Simulation summary

At the r²SCAN shifted to the HSE06 gap with spin–orbit coupling level, K3BiCl6 (P21/c) shows a long-wavelength refractive index of 1.78, a high-frequency dielectric constant of 3.17, a real refractive index (589 nm) of 1.84, an optical birefringence (λ → ∞) of 0.007, a double refraction for 589 nm light of 0.007 and an Abbe number V<sub>d</sub> of 18.
According to PBEsol, trigonal AgScSe<sub>2</sub> (P-3m1, trigonal) (at a pressure of 1 GPa) (remark: without LO-TO splitting) has a maximum zone-center phonon frequency (no LO-TO splitting) of 264 1/cm.
According to r2SCAN, monoclinic CaGeIrO<sub>5</sub> (C2/c, monoclinic) has a theoretical minimum direct band gap of 0.24 eV and a bandgap calculated with spin–orbit coupling (SOC) of 0.06 eV.
At the r2SCAN level, orthorhombic HfPt<sub>2</sub>Si (Cmcm, orthorhombic) shows a color coordinate L* of 76, a CIE 1976 a* coordinate of -2, a b* coordinate in CIELAB colour space of -1 and a CIELAB chroma C* of 3.
According to r2SCAN, tetragonal Ca<sub>2</sub>MgSi<sub>4</sub>Zn<sub>3</sub> (P-4m2, tetragonal) has a formation energy from the elements of -0.30 eV per atom.
According to r²SCANh, baddeleyite titania has a theoretical maximum gap around the Fermi energy of 3.571 eV and a theoretical gap between the highest occupied and lowest unoccupied levels of 3.571 eV. Measurements on TiO2 (phase not stated) find a band gap of 3.0 eV (bulk).
According to r2SCAN, tetragonal LaNi<sub>2</sub>Sn<sub>2</sub> (P4/nmm, tetragonal) has an ε<sub>2</sub> at 0.5 eV excluding the intraband (Drude) term of 55, an ε<sub>2</sub> at 0.75 eV excluding the intraband (Drude) term of 30, an ε<sub>2</sub> at 1 eV excluding the intraband (Drude) term of 23, an ε<sub>2</sub> at 1.25 eV excluding the intraband (Drude) term of 16, an ε<sub>2</sub> at 1.5 eV excluding the intraband (Drude) term of 15 and an ε<sub>2</sub> at 2 eV excluding the intraband (Drude) term of 13.
At the r2SCAN level, monoclinic Mo<sub>2</sub>TiV<sub>6</sub> (C2/m, monoclinic) shows an abs(C<sub>Q</sub>) for Mo of 0.955 MHz and a highest pure quadrupole resonance frequency of molybdenum of 0.259 MHz.
At the r2SCAN level, monoclinic IrRh<sub>2</sub>Te<sub>6</sub> (C2/m, monoclinic) shows a stiffness matrix element C<sub>44</sub> of 46.5 GPa, a stiffness matrix element C<sub>55</sub> of 63.3 GPa, a stiffness matrix element C<sub>66</sub> of 44.0 GPa, a stiffness matrix element C<sub>15</sub> of -17.7 GPa, a stiffness matrix element C<sub>25</sub> of 3.8 GPa and a stiffness matrix element C<sub>35</sub> of -16.2 GPa.
According to HSE06+D3, C5H13Cl3N2Zn (P21) (at 8 GPa) has a longest N–X distance (X = first-shell neighbor) of 1.031 Å and a dilatation ΔV/V of -22.55 %.
According to r²SCAN+rVV10, tetragonal MgSb<sub>4</sub>Y<sub>2</sub> (P-4m2, tetragonal) has a bare conduction-electron plasma energy E<sub>p</sub> of 3.75 eV, a lowest bare plasma energy over all polarisations of 0.72 eV, a ħω of the lowest plasmon of 14.72 eV, a solar absorptivity of the opaque material of 51 %, a T<sub>lum</sub> (film thickness 10 nm) of 33 % and a spectral extent of optical hyperbolicity of 0.93 eV.
At the r²SCAN with spin–orbit coupling level, p-type conduction in triclinic Al<sub>2</sub>CaN<sub>6</sub>Si<sub>2</sub>Sr (P1, triclinic) shows a thermoelectric power (TEP) at 600 K with doping of 1e+18 per cubic centimetre of 653 μV/K, a thermoelectric power (TEP) at 600 K with doping of 1e+19 per cubic centimetre of 455 μV/K, a thermoelectric power (TEP) at 600 K with doping of 1e+20 per cubic centimetre of 261 μV/K and a thermoelectric power (TEP) at 600 K with doping of 1e+21 per cubic centimetre of 97 μV/K.
According to r2SCAN, the orthorhombic TeTi<sub>5</sub> (0 1 0) surface (Cmmm, orthorhombic) (outermost layer TiTe, subsurface 2 Ti and, on the other side, outermost layer 2 Ti, subsurface 2 Ti) has an averaged surface energy E<sub>surf</sub> of 1.02 J/m² and an isotropic part of the mean tensile surface stress of 0.0 N/m.
According to r²SCAN+rVV10, monoclinic Cs<sub>3</sub>NpSn<sub>2</sub>Te<sub>6</sub> (C2/m, monoclinic) has a magnetic moment per atom of 0.00 μ_B/atom.
According to r²SCAN+rVV10 with HSE06 band edges, V on Bi's site in tetragonal BiOCl (P4/nmm) (in the growth that favours it most) has a defect formation energy at mid-gap of 1.34 eV.
At the r2SCAN level, MgRh6Al5 (Immm) shows a N(E<sub>F</sub>) of 0.13 per eV per atom.
At the r2SCAN level, beta-K2SO4-type dirubidium molybdate (remark: has imaginary modes) shows a wavenumber of the most imaginary phonon mode of -37 1/cm, a highest lattice vibrational frequency of 919 1/cm and a highest Γ-point LO phonon wavenumber of 919 1/cm.
At the r2SCAN level, Ba6Mg2In (Fmmm) shows a highest pure quadrupole resonance frequency of indium of 1.54 MHz.
According to r²SCAN+rVV10, a-Sb–Te–Se (56 at.% Sb, 29 at.% Te and 15 at.% Se) (remark: a learned potential made the glass) has a mass per unit volume of 5.829 g/cm^3, a Young's modulus of elasticity of 23.801 GPa, a mean coordination number of 2.670, a mean bond distance of 2.837 Å and an energy of formation from the elements of -0.004 eV per atom.
At the HISS level, K2GeSeTe (P21/m) shows a theoretical E<sub>g</sub> of 1.40 eV.
At the LDA level, orthorhombic neptunium diarsenide (Cmce, orthorhombic) shows a magnetic moment per atom of 1.18 μ_B/atom.
According to r2SCAN, rhombohedral MgO<sub>6</sub>PtSr<sub>2</sub> (R-3, rhombohedral) has an ε<sub>1</sub> at 633 nm of 1.1 and an optical dielectric constant (imaginary part, 633 nm) of 1.6.
According to r²SCAN with HSE06 band edges, an interstitial Pt atom in diamond cubic elemental silicon (Δμ at the growth limit of lowest defect ΔH<sub>f</sub>) (remark: further charges may be stable) has a defect formation energy at mid-gap of 2.49 eV.
According to r2SCAN, CaLu2O4 (Pnma) has a B<sub>0</sub> of 127 GPa.
According to r2SCAN, monoclinic Ag<sub>4</sub>Mg<sub>2</sub>Sr<sub>3</sub> (C2/m, monoclinic) has a T<sub>lum</sub> (film thickness 10 nm) of 47 %, a spectral extent of optical hyperbolicity of 0.00 eV and an avg. Im ε<sub>inter</sub> for λ from 800 to 2500 nm of 33.
At the r²SCAN+rVV10 level, orthorhombic AlS<sub>3</sub>Y (Ama2, orthorhombic) shows a theoretical monolayer band gap of 2.92 eV.
At the r2SCAN level, monoclinic Ga<sub>3</sub>InO<sub>6</sub> (Cm, monoclinic) shows a wavenumber of the most intense infrared band of 525 1/cm, an intensity of the strongest infrared line of 849 km/mol, a total integrated IR intensity of 6311 km/mol and a highest polar longitudinal optical phonon frequency of 811 1/cm.
According to r²SCAN+rVV10, a self-trapped hole in ZnC6H2O4N2·2H2O (P-1) has an E<sub>ST</sub> of 0.34 eV, an E<sub>t</sub> − E<sub>v</sub> of 1.14 eV, a distortion energy E<sub>dist</sub> of 0.80 eV and an activation energy for hopping of 0.08 eV.
At the r2SCAN level, tetragonal CrPZr (P4/nmm, tetragonal) shows a stiffness matrix element C<sub>11</sub> of 245 GPa, a stiffness matrix element C<sub>12</sub> of 120 GPa, a stiffness matrix element C<sub>13</sub> of 69.4 GPa, a stiffness matrix element C<sub>33</sub> of 260 GPa, a stiffness matrix element C<sub>44</sub> of 105 GPa and a stiffness matrix element C<sub>66</sub> of 134 GPa.
At the r2SCAN level, monoclinic As<sub>2</sub>O<sub>6</sub>TiZn (Cm, monoclinic) shows a ratio of bulk to shear moduli (K/G) of 2.69, a longitudinal sound velocity v<sub>L</sub> of 4.98 km s⁻¹, a transverse speed of sound of 2.48 km s⁻¹, an average speed of sound of 2.78 km s⁻¹, a θ<sub>D</sub> of 347 K and a minimal lattice thermal conductivity (k<sub>min</sub>) of 0.97 W/m·K.
At the evGW@r²SCAN level, KVBr6 (F-43m) shows a theoretical minimum direct band gap of 3.111 eV and a median photon energy hν for optical transitions of 5.775 eV.
At the HSE06 with spin–orbit coupling level, trigonal AlAsBiO<sub>6</sub> (P-31c, trigonal) shows an intrinsic σ/τ at 300 K of 120 ×10¹⁸ per Ω m s, an intrinsic σ/τ at 600 K of 150 ×10¹⁸ per Ω m s and an intrinsic σ/τ at 900 K of 160 ×10¹⁸ per Ω m s.